First-principles data

r2SCAN run on tetragonal Zr8Bi in I4/mmm finished: electrons outside the atoms per formula unit = 0.08
r²SCAN+rVV10 run on CsCuCl3 in C2/m finished: electron density of states mass = 3.4 m_e, effective density of conduction states at 300 K = 1.6e+20 per cm³, distance to the next conduction band of its spin = 0.14 eV, distance to the conduction bottom of the other spin = 4.25 eV, hole mass = 8.8 m_e, hole density of states mass = 5.8 m_e
r2SCAN run on monoclinic Gd3ONS2 in C2/m finished: volume = 20.1 Å³ per atom
DD-RSH-CAM run on monoclinic InAl7N8 in Cm, magnesium-on-indium substitution (MgIn) (remark: further charges may be stable) finished: zero phonon line (electron capture at charge 0) = 4.05 eV, relaxation energy (electron capture at charge 0) = 0.85 eV, mean phonon energy (electron capture at charge 0) = 71 meV, lower bound on the Huang Rhys factor (electron capture at charge 0) = 12.0, classical barrier to nonradiative capture (electron capture at charge 0) = 3.00 eV, emission peak if radiative (electron capture at charge 0) = 3.20 eV
r²SCAN+rVV10 run on triclinic Ag4Hg3Sn2Se9 in P1, (10-1) facet finished: surface energy = 0.33 J/m²
r2SCAN run on monoclinic Sr2NiSi2 in C2/m finished: reflectance (450 nm) = 36 %, reflectance (550 nm) = 39 %, reflectance (633 nm) = 43 %, reflectance (650 nm) = 43 %
r2SCAN run on tetragonal BaNiIrAs2 in I-4m2 (remark: metallic, and in good metals electrons carry most of the heat) finished: bulk over shear modulus = 2.20, longitudinal sound speed = 3.84 km/s, transverse sound speed = 2.04 km/s, mean sound speed = 2.28 km/s, Debye temperature = 247 K, minimum lattice thermal conductivity = 0.58 W/(m K)
r2SCAN run on tetragonal Y2ScPd in P4/mmm finished: states at the Fermi level per eV per atom of its element (Y 4d) = 0.78, states at the Fermi level per eV per atom of its element (Sc 3d) = 0.81, states at the Fermi level per eV per atom of its element (Pd 4d) = 0.17